DFT results

[r2SCAN meta-GGA] FePt5As [#123]: N(E_F) = 0.23 per eV per atom
[r2SCAN+rVV10 with HSE06 band edges] P-3m1 PdTe2(0001) on P-3m1 MgBe2N2(10-11) (remark: this method failed a lab check: a barrier's change between two metals on one substrate): n-SBH = 4.75 eV, p-SBH = 0.681 eV
[r2SCAN+rVV10] MoNi3As3 [#59]: atomic volume = 14 Å^3/atom
[r2SCAN+rVV10] Cs4HSeCl [I4mm]: splitting of the top two valence bands = 0.20 eV
[r2SCAN meta-GGA] Cs2PbGe [#112]: enthalpy of formation = -0.4 eV atom⁻¹
[r2SCAN meta-GGA] BaPb3 [#166]: K_0 = 32 GPa
[r2SCAN+U+rVV10 shifted to the HSE06 gap] Cs2SrFeBr6 [#12]: 589 nm refractive index along an indicatrix axis inclined at 11° to a = 1.80, 589 nm refractive index along an indicatrix axis inclined at 9° to b = 1.80, refractive index (589 nm, 7° from c) = 1.83
[HSE06 hybrid DFT] K2MgMo2O8·2H2O [#2]: calculated bandgap energy = 5.9 eV
[DFT-LDA] V6Al2C [#71]: atomic volume = 12 Å^3/atom
[r2SCAN+rVV10] Cmc2_1 Si2N2O(110) deposited on Pbcn BiVO4(010): interfacial work of separation = 2.13 J m⁻², shortest nearest-neighbor distance across the interface = 1.66 angstrom, interface dipole Δ = 0.02 eV
[HSE06 hybrid DFT] SnGe3S2TeSe [#8]: calculated minimum vertical band gap = 0.369 eV
[r2SCAN meta-GGA] Ca2TiIrO6 [#14]: atomisation energy per atom including spin-orbit effects = 5.89 eV atom⁻¹
[WC] Ti2CN [#58]: atomic volume = 10 Å^3/atom
[r2SCAN+U] Mg3MnO2(BO3)2 [#12]: B/G = 1.95, speed of longitudinal sound waves = 8.65 km/s, transverse elastic wave velocity v_t = 4.77 km/s, average elastic wave velocity v_m = 5.32 km/s, Debye temperature = 752 K, minimum lattice thermal conductivity = 2.3 W m⁻¹ K⁻¹
[r2SCAN with spin–orbit coupling] Ca2CrN3 [P-1]: valence-band spin splitting Δ_v = 0.00 meV, valence-band spin-splitting constant = 0.00 eV Å, spin-splitting energy ΔE (CB) = 0.00 meV, coefficient α of the linear-in-k spin splitting in the conduction band = 0.00 eV Å
[r2SCAN meta-GGA] La2Cu3 [Cmcm]: enthalpy of formation = -0.2 eV atom⁻¹